HSE06 gives Cs2RbFeF6 (Fm-3m) a birefringence at 193 nm from the HSE06 band structure of 0.000 and a 193 nm refractive index calculated with the HSE06 hybrid functional of 1.79.